DFT results

We ran DFT (LDA) on delafossite AgAlO2 [R-3m] and found that its conventional cell volume (hexagonal axes, 12 atoms) is 127.6 Å³.
We ran hybrid DFT (HSE06) on FeTaAs [P-62m] (remark: doubtful: the cell isn't fully relaxed) and found that its conventional cell volume is 131.4 Å³, its number of formula units Z is 3 and its volume per atom is 14.60 Å³.
We ran r2SCAN+D4 on AgLiSe [R-3m] and found that its conventional cell volume (hexagonal axes, 18 atoms) is 362.9 Å³.
We ran PBE+D3(BJ) on ReSn3S6Se2 [P3m1] and found that its conventional cell volume (12 atoms) is 254.9 Å³.
We ran r2SCAN+rVV10 on C13H10ClI2N [C2/c] and found that its conventional cell volume (Z = 4) is 1349 Å³.
We ran HSE06+D3 on CdGeN2 [I-42d] and found that its conventional cell volume is 202.9 Å³, its number of atoms in the cell is 16 and its volume per atom is 12.68 Å³.
When Pd3In [Pmmn] is calculated with DFT (LDA), the conventional cell volume is 121.6 Å³ and the number of formula units Z is 2.
We ran DFT (r2SCAN) on AuCsSe [Cmcm] and found that its conventional cell volume is 442.7 Å³ and its number of atoms in the cell is 12.